DFT results

According to r²SCAN with HSE06 band edges, a fluorine-on-sulfur substitution (F(S)) in GaAgSiS4 (I-4) has a number of unpaired electrons (q = +1) of 0.00, a number of unpaired electrons (q = 0) of 1 and a number of unpaired electrons (q = -1) of 0.00.

According to r²SCAN with HSE06 band edges, a fluorine-on-oxygen substitution (F(O)) in Ca4LaO10B3 (Cm) (Wyckoff position 2a (0.17, 0, 0.08)) has a number of unpaired electrons (q = +1) of 0.00, a number of unpaired electrons (q = 0) of 1 and a number of unpaired electrons (q = -1) of 0.00.

According to r²SCAN+rVV10 with HSE06 band edges, Ge on As's site in monoclinic As2Se3 (P21/c) (site 4e at 0.37 0.2 0.76) has a number of unpaired electrons (q = +1) of 0.00, a number of unpaired electrons (q = 0) of 1 and a number of unpaired electrons (q = -1) of 0.00.

According to r²SCAN with HSE06 band edges, a native silicon interstitial (Si(i)) in BaSiN2 (Cmce) (remark: further charges may be stable) has a number of unpaired electrons (q = +4) of 0.00, a number of unpaired electrons (q = +3) of 1, a number of unpaired electrons (q = +2) of 0.00, a number of unpaired electrons (q = +1) of 1 and a number of unpaired electrons (q = 0) of 0.00.

At the r²SCAN with HSE06 band edges level, a nitrogen-on-oxygen substitution (N(O)) in ordered Hf0.75Zr0.25O2 (P1) (Wyckoff position 1a (0.81, 0.75, 0.74)) shows a number of unpaired electrons (q = +3) of 0.00, a number of unpaired electrons (q = +2) of 1, a number of unpaired electrons (q = +1) of 0.00, a number of unpaired electrons (q = 0) of 1 and a number of unpaired electrons (q = -1) of 0.00.

At the r²SCAN with HSE06 band edges level, P on N's site in Al2(CN2)3 (R-3c) (remark: further charges may be stable) shows a number of unpaired electrons (q = +4) of 0.00, a number of unpaired electrons (q = +2) of 0.00, a number of unpaired electrons (q = +1) of 1 and a number of unpaired electrons (q = 0) of 0.00.

At the r²SCAN with HSE06 band edges level, a native copper interstitial (Cu(i)) in Cu2BaSe2 (Pnma) shows a number of unpaired electrons (q = +1) of 0.00 and a number of unpaired electrons (q = 0) of 1.

At the r²SCAN+rVV10 with HSE06 band edges level, interstitial lithium (Li(i)) in SnF4 (I4/mmm) (remark: further charges may be stable) shows a number of unpaired electrons (q = +1) of 0.00 and a number of unpaired electrons (q = 0) of 1.

At the r²SCAN with HSE06 band edges level, an aluminum-on-hafnium substitution (Al(Hf)) in W2HfO8 (P213) (remark: further charges may be stable) shows a number of unpaired electrons (q = 0) of 1 and a number of unpaired electrons (q = -1) of 0.00.

According to r²SCAN with HSE06 band edges, a manganese-on-antimony substitution (Mn(Sb)) in Ba4NaSb3O12 (Im-3m) has a number of unpaired electrons (q = +2) of 0.00, a number of unpaired electrons (q = +1) of 1, a number of unpaired electrons (q = 0) of 2, a number of unpaired electrons (q = -1) of 3 and a number of unpaired electrons (q = -2) of 4.

According to r²SCAN with HSE06 band edges, a nitrogen-on-oxygen substitution (N(O)) in SbP5O14 (Pnma) (Wyckoff 8d, x = 0.12, y = 0.5, z = 0.68) (remark: further charges may be stable) has a number of unpaired electrons (q = 0) of 1 and a number of unpaired electrons (q = -1) of 0.00.

At the r²SCAN+rVV10 with HSE06 band edges level, Br on Te's site in Nb2SiTe4 (P21/c) (site 4e at 0.12 0.73 0.88) shows a number of unpaired electrons (q = +1) of 0.00 and a number of unpaired electrons (q = 0) of 1.

According to r²SCAN with HSE06 band edges, a tellurium vacancy (V(Te)) in Bi3TeO9B (P63) has a number of unpaired electrons (q = -6) of 0.00.

At the r²SCAN with HSE06 band edges level, zirconium on the potassium site (Zr(K)) in K2ZrB2O6 (R-3m) shows a number of unpaired electrons (q = +3) of 0.00, a number of unpaired electrons (q = +2) of 1, a number of unpaired electrons (q = +1) of 0.00, a number of unpaired electrons (q = 0) of 1 and a number of unpaired electrons (q = -1) of 0.00.

At the r²SCAN with HSE06 band edges level, O vacancy in CeHf3O8 (P-1) (site 2i at 0.07 0.98 0.62) (remark: further charges may be stable) shows a number of unpaired electrons (q = +2) of 0.00 and a number of unpaired electrons (q = +1) of 1.

According to r²SCAN with HSE06 band edges, an yttrium vacancy (V(Y)) in Y2MoO12Se3 (P-1) (Wyckoff 2i, at 0.27 0.36 0.49 in direct coordinates) (remark: further charges may be stable) has a number of unpaired electrons (q = +1) of 0.00, a number of unpaired electrons (q = -1) of 0.00, a number of unpaired electrons (q = -2) of 1 and a number of unpaired electrons (q = -3) of 0.00.